Calculations on mobile electrons in Hf2 N2 O1 (No. 139) with HSE06 + spin-orbit coupling yield a highest power factor normalised by the relaxation time at 300 K of 10 ×10¹⁰ W/(m K² s), a highest power factor normalised by the relaxation time at 600 K of 21 ×10¹⁰ W/(m K² s) and a highest power factor normalised by the relaxation time at 900 K of 30 ×10¹⁰ W/(m K² s).